We ran r2SCAN+rVV10 on rhombohedral InSe(0001)/rhombohedral Al2O3(0001) and found that its work of separation is 0.371 J/m^2, its shortest interatomic distance across the interface is 2.79 Å and its interface dipole is -0.294 eV.
We ran r2SCAN+rVV10 on Bi(0001) on CaMoO4(112) (scheelite structure) (remark: this method failed a lab check: a work of adhesion's change between two substrates) and found that its work of separation is 0.32 J/m^2 and its W_ad (capped at 2γ_metal) is 0.32 J/m^2.
When hexagonal MnSb(10-11)/InSe(0001) (P63/mmc) is calculated with r2SCAN+rVV10 (remark: this method failed a lab check: work of separation), the work of separation is 0.71 J/m^2.
We ran r2SCAN+rVV10 on cubic Ag(111)/TiO2(100) (P42/mnm) (remark: this method failed a lab check: work of separation) and found that its work of separation is 0.58 J/m^2.
When tetragonal TaAs(001)/tetragonal Fe2B(001) is calculated with r2SCAN+rVV10, the work of separation is 2.90 J/m^2, the shortest interatomic distance across the interface is 2.22 Å and the contact potential difference Φ(TaAs) − Φ(Fe2B) is -1.01 eV.
We ran r2SCAN+rVV10 on monoclinic Ga2Se3(010)/orthorhombic La2TiO5(001) and found that its work of separation is 1.13 J/m^2, its shortest interatomic distance across the interface is 1.81 Å and its interface dipole is 1.51 eV.
We ran r2SCAN+rVV10 on P4/mmm K2PdCl4(001) on Pnma CaSc2O4(001) and found that its work of separation is 0.69 J/m^2, its shortest interatomic distance across the interface is 2.60 Å and its interface dipole is -2.73 eV.
When the La-ended X1 oxyorthosilicate-structured La2SiO5(010)–Pt(111) interface is calculated with r2SCAN+rVV10 (remark: this method failed a lab check: a work of adhesion's change between two substrates), the work of separation is 1.12 J/m^2, the W_ad (capped at 2γ_metal) is 1.12 J/m^2 and the contact angle θ is 118 degrees.
When cubic PdSb2(100)/cubic Cu(100) is calculated with r2SCAN+rVV10, the work of separation is 1.90 J/m^2, the shortest interatomic distance across the interface is 2.42 Å and the contact potential difference Φ(PdSb2) − Φ(Cu) is 0.0932 eV.
We ran r2SCAN+rVV10 on tetragonal TaTe4(100)/monoclinic SrSiO3(10-1) (remark: this method failed a lab check: work of separation) and found that its work of separation is 0.36 J/m^2.
When tetragonal Mo2N(001)/tetragonal SnF4(001) is calculated with r2SCAN+rVV10 (remark: this method failed a lab check: work of separation), the work of separation is 1.18 J/m^2.
We ran r2SCAN+rVV10 on hexagonal Si3N4(10-10)/cubic Xe(111) and found that its work of separation is 0.204 J/m^2, its shortest interatomic distance across the interface is 3.66 Å and its interface dipole is 0.236 eV.
When the C-ended tungsten carbide-structured WC(0001)–Pd(111) interface is calculated with r2SCAN+rVV10, the work of separation is 4.79 J/m^2, the W_ad (capped at 2γ_metal) is 3.78 J/m^2, the contact angle θ is 0 degrees and the film–substrate separation is 1.57 Å.
We ran r2SCAN+rVV10 on cubic Ag(111)/hexagonal LaCu2(0001) and found that its work of separation is 2.20 J/m^2, its shortest interatomic distance across the interface is 2.50 Å and its contact potential difference Φ(Ag) − Φ(LaCu2) is 0.177 eV.
We ran r2SCAN+rVV10 on tetragonal AgInSe2(101)/cubic Si(110) and found that its work of separation is 1.69 J/m^2, its shortest interatomic distance across the interface is 2.29 Å and its interface dipole is 0.15 eV.
We ran r2SCAN+rVV10 on cubic Al(100)/tetragonal SrNb4O6(001), fit 2 and found that its work of separation is 1.40 J/m^2, its shortest interatomic distance across the interface is 1.93 Å and its contact potential difference Φ(Al) − Φ(SrNb4O6) is 1.56 eV.